Cd2Ca3Sb4 in C2/m | DFT-LDA | electronic DOS in a window of about ±0.2 eV centered on the Fermi energy 0.196 states/eV per atom
Sc4S in R-3m | r2SCAN meta-GGA | formation energy per atom -0.79 eV per atom
Li3Ca2US6 in C2/m | r2SCAN meta-GGA | energy above the convex hull 0.0 meV/atom | E_coh per atom 4.56 eV per atom | volumetric mass density 3.54 g/cm³ | heat of formation with spin-orbit effects included -1.895 eV per atom
Sn3Ir4Sr2Sb in P-4m2 | r2SCAN meta-GGA | number of electrons in occupied 5d states per Ir atom 8.3 | mean energy of the filled iridium 5d states measured from the Fermi level -2.59 eV | number of electrons in occupied 5s states per Sn atom 1.5 | mean energy of the filled tin 5s states measured from the Fermi level -8.04 eV | number of electrons in occupied 5p states per Sn atom 2.8 | mean energy of the filled tin 5p states measured from the Fermi level -3.50 eV
Pb5ZrTi4O15 in Cmm2 | r2SCAN meta-GGA | K0 84 GPa
PbNiH6 in R-3m, biaxially strained by +1.2% in the (10-10) plane | DFT (PBEsol) | average volume per atom 8.8 A^3/atom
VTi3N4 in R-3m | r2SCAN meta-GGA | elastic shear modulus 192 GPa | modulus of elasticity in tension 469 GPa
Pt4Co in I4/mmm, (001) facet, top layer Pt, then Pt and Co | r2SCAN meta-GGA | local magnetic moment of the topmost Pt atoms 0.15 μB | local magnetic moment of the topmost Co atoms 2.25 μB